Calculated properties

hexagonal Hf₃SnN₂ (P6₃/mmc) was studied in r2SCAN, where its electrons per atom (filled shells, N 2p) equals 4.1 and its band centre from the Fermi level (filled shells, N 2p) equals -5.83 eV.